Calculations on YHg2 [P6/mmm] with r2SCAN yield a net moment per formula unit of 0.2 μB.
With r2SCAN, we obtain for rhombohedral Rb3Mo2Cl9 [R3m] a magnetic moment of 0.00 μB per formula unit.
With r2SCAN, we obtain for orthorhombic Mg3HgO4 [Pmn21] a net moment of 0.00 μB/formula unit.
Calculations on orthorhombic Sc2InTe4 [Cmcm] with r2SCAN+rVV10 yield a total magnetic moment of 0.00 μB/formula unit.
Calculations on La11Ga20SbO48 [F222] with HSE06 yield a magnetic moment of 0.00 μB per formula unit.
Calculations on tetragonal ZnAl2SnAs4 [I-42m] with r2SCAN yield a net magnetic moment of 0.00 μB/formula unit.
Calculations on tetragonal Ti2Nb2Co5Ni [P4/mmm] with r2SCAN (remark: another spin order may be lower) yield a magnetic moment of 5.52 μB per formula unit.
Calculations on cubic PbTh7O16 [Fm-3m] with HSE06 yield a total spin moment of 0.00 μB per formula unit.
Calculations on monoclinic TiClF2 [Cm] with r2SCAN+U (remark: the magnetic order is undecided) yield a magnetic moment per formula unit of 1.0 μB.
Calculations on triclinic Y3Fe2Mo2O13 [P1] with r2SCAN+U yield a net moment per formula unit of 1.0 μB.
Calculations on NbSiBr8 [C2/m] with r2SCAN+rVV10 yield a magnetic moment of 0.00 μB per formula unit.
With optB88-vdW, we obtain for FeRh4ZnPb2 [P4/mmm] (remark: another spin order may be lower) a total magnetic moment of 3.84 μB per formula unit.
Calculations on Ta3CdP2S2 [R-3m] with r2SCAN yield a net moment per formula unit of 0.00 μB.
Calculations on hexagonal rubidium nickel tribromide [P63/mmc] with PBEsol+U (remark: other calculations of this phase find no net moment) yield a magnetic moment of 2.0 μB per formula unit.
With r2SCANh, we obtain for triclinic NaAsP2S6 [P1] a total magnetic moment of 0.00 μB per formula unit.
With r2SCAN+rVV10, we obtain for monoclinic Tl2Cd2O3 [C2/m] a total spin moment per formula unit of 0.00 μB.
With r2SCAN, we obtain for hexagonal Th2CoAu3 [P-6m2] (remark: another spin order may be lower) a net moment of 1.39 μB/formula unit.
Calculations on Cu2ZrO4 [I41/a] with HSE06 yield a total magnetic moment per formula unit of 2.00 μB.
Calculations on BaMnO3 [P63cm] with r2SCAN+U yield a total spin moment of 0.00 μB per formula unit.
Calculations on tetragonal CoNi6Ga [P4/mmm] with r2SCAN yield a total magnetic moment per formula unit of 5.30 μB.
Calculations on orthorhombic SrSi4O9 [Pbcm] with r2SCAN yield a total magnetic moment of 0.00 μB per formula unit.
With r2SCAN, we obtain for orthorhombic vanadium antimonate [Cmmm] a net magnetic moment of 0.00 μB per formula unit.
Calculations on monazite-type bismuth(III) phosphate [P21/c] with r2SCAN yield a magnetic moment of 0.00 μB per formula unit.
Calculations on Mn3FeNi2 [P4/mmm] with vdW-DF-cx (remark: another spin order may be lower) yield a magnetic moment of 11.6 μB per formula unit.